Computed values

Crystal & Space group & Case & Theory & Result \\
\hline
Rb$_2$HgGeSe$_4$ & #121 & -0.5% isotropic strain within the (100) plane & r2SCAN meta-GGA & lowest optical phonon at the zone centre (negative if imaginary) 33.84 cm⁻¹; mean electronic relative permittivity 5.277; long-wavelength refractive index (mean over directions) 2.297 \\
Ni$_4$Au & #12 & in the Pt$_4$Au lattice & DFT (PBEsol) & lowest optical phonon at the zone centre (negative if imaginary) -52.52 cm⁻¹ \\